Simulation summary

Compound	Space group	Case	Method	Result	experiment
LuOBr	P4/nmm, tetragonal	-	r2SCAN	crystallographic density Dx 7.38 g cm⁻³; cohesive energy 5.97 eV per atom	-
KNaRhH5	Pmm2, orthorhombic	-	r2SCAN	crystallographic density Dx 2.69 g cm⁻³; cohesive energy 2.72 eV per atom	-
cubic CsGeI3	-	-	r2SCAN+rVV10	crystallographic density Dx 4.79 g cm⁻³; formation energy with respect to competing phases 10 meV per atom; cohesive energy 2.76 eV per atom	-
ThNBr	P4/nmm	no spin	r2SCAN+rVV10	crystallographic density Dx 8.52 g cm⁻³; cohesive energy 6.48 eV per atom	-
B1 TaC	-	-	r2SCAN	crystallographic density Dx 14.43 g cm⁻³; cohesive energy 8.47 eV per atom; D(EF) 0.30 per eV per atom	density 14.65 g/cm³ (cubic, single crystal, 298 K), cohesive energy 8.46 eV per atom (NaCl type)
KSc2F7	C2	no spin	r2SCAN+U	crystallographic density Dx 2.50 g cm⁻³	-
TaWN2	P-3m1, trigonal	-	PBE	crystallographic density Dx 15.49 g cm⁻³; average nearest-neighbour interatomic distance 2.208 Å; cell parameter a 2.883 Å; length of lattice vector c 5.849 Å; avg. NN distance at the W site (6 neighbors) 2.201 Å	-
La2RuCu	Fm-3m, cubic	-	PBEsol	crystallographic density Dx 8.32 g cm⁻³; D(EF) 0.69 per eV per atom	-